DFT results

NbSn<sub>2</sub>ScO<sub>6</sub> [R3m]
functional: r²SCAN
cell volume (hexagonal axes): 416.1 Å³
number of formula units Z: 3

ordered Sn<sub>0.25</sub>Si<sub>0.25</sub>Ge<sub>0.5</sub> [C2/m]
functional: LDA
cell volume (16 atoms): 379.5 Å³

CsCl-type CdSr
functional: PBE+D3
cell volume: 66.49 Å³
number of atoms in the cell: 2
volume per atom: 33.24 Å³

NbTi<sub>3</sub>C<sub>4</sub> [I4/mmm]
functional: r²SCAN
cell volume (16 atoms): 167.0 Å³

AlCsSe<sub>2</sub> [Ama2]
functional: PET-MAD-S 1.6+D3(BJ) (machine-learned potential)
cell volume: 594.3 Å³
number of atoms in the cell: 16

zinc-blende MgSe [F-43m]
functional: PET-OMat-S (machine-learned potential)
cell volume (Z = 4): 215.9 Å³
volume per atom: 26.99 Å³

GaCu<sub>32</sub>Li<sub>16</sub>Ge<sub>3</sub>Si<sub>12</sub> [I4mm]
functional: r²SCAN
cell volume: 1516 Å³
number of formula units Z: 2

SnZn<sub>2</sub>GeO<sub>6</sub> [R3]
functional: SevenNet-0 (machine-learned potential)
cell volume (hexagonal axes): 333.8 Å³
number of formula units Z: 3

PtV [P4/mmm]
functional: optB86b-vdW
cell volume: 28.04 Å³
number of atoms in the cell: 2

NaHTeO4 [P21/c]
functional: r²SCAN
cell volume: 375.3 Å³
number of formula units Z: 4

Ni<sub>2</sub>CoFe<sub>2</sub> [R-3m]
functional: GGA-PBEsol
cell volume (hexagonal axes, Z = 3): 160.7 Å³

PdMoTiZr [P4mm]
functional: optB88-vdW
cell volume: 68.94 Å³
number of formula units Z: 1

breithauptite (NiSb) [P6<sub>3</sub>/mmc]
functional: GGA-PBE
cell volume (Z = 2): 70.60 Å³

SnBi<sub>2</sub>Se<sub>4</sub> [R3m]
functional: r²SCAN+rVV10
cell volume (hexagonal axes): 618.2 Å³
number of formula units Z: 3

Cd2Zn2Te3S [Cm]
functional: GGA-PBEsol
cell volume (32 atoms): 914.4 Å³

Cs<sub>2</sub>GeSe<sub>4</sub> [C2/m]
functional: r²SCAN+rVV10
cell volume: 997.6 Å³
number of formula units Z: 4

Nb<sub>7</sub>Sr<sub>6</sub>O<sub>21</sub> [R-3]
functional: r²SCAN
cell volume (hexagonal axes, Z = 3): 1360 Å³
volume per atom: 13.33 Å³

ordered GeS<sub>0.5</sub>Se<sub>1.5</sub> [C2]
functional: r²SCAN
cell volume (12 atoms): 326.9 Å³
volume per atom: 27.24 Å³

GaAl3PAs3 [Pmm2]
functional: GGA-PBEsol
cell volume: 177.2 Å³
number of atoms in the cell: 8

MoW<sub>2</sub>SiGe<sub>5</sub> [C2]
functional: PW91
cell volume (18 atoms): 274.6 Å³
volume per atom: 15.26 Å³

HgAg<sub>2</sub>SiSe<sub>4</sub> [I-42m]
functional: r²SCANh
cell volume: 412.2 Å³
number of atoms in the cell: 16

Mo<sub>2</sub>BaO<sub>4</sub> [Cmcm]
functional: PET-OMat-S (machine-learned potential)
remark: doubtful: it relaxed to a cell whose proportions differ from the given one's by over 8%
cell volume (28 atoms): 402.1 Å³

Ti2AlN [R-3m]
functional: r²SCAN
cell volume (hexagonal axes): 158.1 Å³
number of formula units Z: 3
volume per atom: 13.18 Å³

Ga<sub>2</sub>FeTa<sub>6</sub> [P-62m]
functional: GGA-PBEsol
cell volume: 146.6 Å³
number of atoms in the cell: 9